Formula; Symmetry; Theory; Remark; Magnetic moment per formula unit [μB]
RuFe3Sn4; R3; PBE; another spin order may be lower; 5.01
Hg2La; No. 191; r2SCAN+D4; -; 0.2
Cu2CsCl3; No. 63; r²SCAN; -; 0.00
Ga3IrTi2; No. 194; r²SCAN; -; 1.95